Simulation summary

A cadmium vacancy (VCd) in rhombohedral Al1 Cd1 S1 Sb1 in R3m was studied in HSE06 (remark: further charges may be stable), where its transition level above valence band (-1/-2) equals 0.50 eV and its transition level below conduction band (-1/-2) equals 0.55 eV. Cd4ZnHgSe5Te in Cm (+3% uniaxial strain along [001]) was studied in LDA, where its calculated band gap equals 0.0 eV. half-Heusler ScRhTe was studied in r2SCAN shifted to the HSE06 gap, where its refractive index at long wavelengths equals 3.83, its electronic permittivity equals 14.7, its refractive index at 589 nm equals 4.16, its onset of direct absorption at 1 per μm equals 1.01 eV, its calculated onset above band gap equals 0.02 eV and its onset of direct absorption at 10 per μm equals 1.55 eV. Silicon on the nitrogen site (SiN) in monoclinic C2 Ca1 N2 S2 in C2/c (atomic chemical potentials pinned by the products of host decomposition) was studied in r2SCAN with HSE06 band edges, where its formation energy with Fermi level at valence band top (charge +3) equals 4.67 eV, its formation energy with Fermi level at valence band top (charge +2) equals 5.36 eV, its formation energy with Fermi level at valence band top (charge +1) equals 6.11 eV, its formation energy with Fermi level at valence band top (charge 0) equals 7.52 eV and its formation energy with Fermi level at valence band top (charge -1) equals 10.42 eV.